Calculated properties

Calculations on δ-AuSn with GGA-PBE yield a unit cell volume (Z = 2) of 95.48 Å³.
With GGA-PBE, we obtain for zincblende BeSe in F-43m a unit cell volume of 139.1 Å³ and a number of atoms in the cell of 8.
Calculations on O8Si2SnZr in Cm with SevenNet-l3i5 (machine-learned potential) yield a unit cell volume (24 atoms) of 558.8 Å³.
With GGA-PBEsol, we obtain for SSeZn2 in I-42d a unit cell volume of 331.5 Å³ and a number of formula units Z of 4.
With GGA-PBE, we obtain for L12 IrMn3 in Pm-3m a unit cell volume (4 atoms) of 50.12 Å³.
Calculations on HfO8SiSn2 in Cmm2 with PET-OMAD-S (machine-learned potential) yield a unit cell volume of 265.5 Å³ and a number of atoms in the cell of 24.
Calculations on CdMg2Se4Zn in Cm with GGA-PBEsol yield a unit cell volume (16 atoms) of 410.1 Å³.
With r²SCAN, we obtain for InLi5 in P6/mmm a unit cell volume of 113.0 Å³ and a number of formula units Z of 1.
Calculations on YZr4O9 in P1 with r²SCAN+rVV10 yield a unit cell volume (Z = 1) of 170.5 Å³.
Calculations on O9Pb3SnTi2 in Pm with GGA-PBEsol yield a unit cell volume of 193.3 Å³ and a number of atoms in the cell of 15.
Calculations on Mo3Ru5 in P4/mmm with HSE yield a unit cell volume (8 atoms) of 116.1 Å³.
Calculations on FrRb3Se2 in P-4m2 with r²SCAN+rVV10 yield a unit cell volume of 268.5 Å³, a number of atoms in the cell of 6 and a volume per atom of 44.75 Å³.
Calculations on CO3Tl2 in C2/m with GGA-PBEsol yield a unit cell volume (Z = 4) of 405.8 Å³.
With PET-OMAD-S (machine-learned potential), we obtain for Ca3GeS in Pm-3m a unit cell volume (Z = 1) of 140.1 Å³.
Calculations on PoAlGaS4 in I-4 with PET-MAD-S 1.6 (machine-learned potential) yield a unit cell volume of 342.9 Å³ and a number of formula units Z of 2.
With r²SCAN, we obtain for CaBi2ScO6 in R3 a unit cell volume (hexagonal axes) of 433.8 Å³ and a number of formula units Z of 3.
Calculations on Cu3Ru2 in R-3m with PET-OMat-S (machine-learned potential) yield a unit cell volume (hexagonal axes) of 193.9 Å³ and a number of atoms in the cell of 15.
With r²SCAN, we obtain for HgMg3S2Se2 in Cm a unit cell volume of 402.1 Å³, a number of formula units Z of 2 and a volume per atom of 25.13 Å³.
Calculations on hcp Hf in P63/mmc with revPBE yield a unit cell volume (2 atoms) of 45.66 Å³ and a volume per atom of 22.83 Å³.
With SevenNet-0 (machine-learned potential), we obtain for Cd2Fe in Cmcm a unit cell volume of 216.5 Å³ and a number of atoms in the cell of 12.
With PET-OMAD-S (machine-learned potential), we obtain for STi2 in P63/mmc a unit cell volume (6 atoms) of 92.92 Å³.
With CHGNet 0.3.0 (machine-learned potential), we obtain for CaSc2FeO6 in R-3 a unit cell volume (hexagonal axes, 30 atoms) of 380.4 Å³.
Calculations on GeSiTa2 in Immm with GGA-PBE yield a unit cell volume of 131.5 Å³, a number of atoms in the cell of 8 and a volume per atom of 16.43 Å³.
Calculations on CsKBi3 in Fmmm with PET-MAD-S 1.6 (machine-learned potential) (remark: doubtful: it relaxed to a cell whose proportions differ from the given one's by over 8%) yield a unit cell volume (Z = 8) of 1926 Å³.
With r²SCAN, we obtain for Pb4Se2SnTe3 in R3m a unit cell volume (hexagonal axes, Z = 3) of 964.4 Å³ and a volume per atom of 32.15 Å³.
Calculations on hexagonal Si2V with GGA-PBEsol yield a unit cell volume of 112.2 Å³, a number of atoms in the cell of 9 and a volume per atom of 12.47 Å³.
Calculations on H4PdPtRb4 in Cmmm with PET-MAD-S 1.6 (machine-learned potential) yield a unit cell volume of 460.0 Å³ and a number of atoms in the cell of 20.
Calculations on fcc Ag with DFT-LDA yield a unit cell volume (4 atoms) of 64.17 Å³.
Calculations on β-Ge3N4 in P63/m with SevenNet-0 (machine-learned potential) yield a unit cell volume of 178.0 Å³ and a number of formula units Z of 2.
Calculations on GeP4S7 in P-3m1 with DFT-LDA yield a unit cell volume (Z = 1) of 206.7 Å³.
With PET-OMat-S (machine-learned potential), we obtain for Fe2Ni3Pd2Ru in Pmm2 a unit cell volume (Z = 1) of 101.4 Å³.
Calculations on FeSc2 in I4/mcm with GGA-PBEsol yield a unit cell volume of 213.6 Å³ and a number of formula units Z of 4.